First-principles data

The (001) surface of PdSe2 (Pa-3) (12.5 Å film) was studied in GGA-PBEsol, where its surface energy equals 0.3 J m-2. A (-111)-oriented surface of microcline (KAlSi3O8) was studied in r²SCAN, where its surface energy equals 1.1 J m-2. The (101) surface of Ni2CuZn3 (P4/mmm) (ending in NiZn over CuZn) was studied in r²SCAN, where its surface energy equals 1.8 J m-2. Within r²SCAN, a (001)-oriented surface of In2 O1 Y4 (P21/m) (outermost layer In, subsurface Y) is found to have a surface energy of 1.0 J m-2. Within r2SCAN+U+rVV10, a (11-1)-oriented surface of Ni1 O8 Re2 (C2/m) (outermost layer O, subsurface O and O) is found to have a surface energy of 0.4 J m-2. Within r²SCAN, the (023) surface of Pd13Ge2 (P-1) is found to have a surface energy of 1.4 J m-2. The (310) surface of Na3SrTa4O12 (Im-3) was studied in r²SCAN, where its surface energy equals 1.3 J m-2. A (211)-oriented surface of ordered Ta0.5Nb0.5O2 (I41md) was studied in r²SCAN, where its surface energy equals 1.3 J m-2.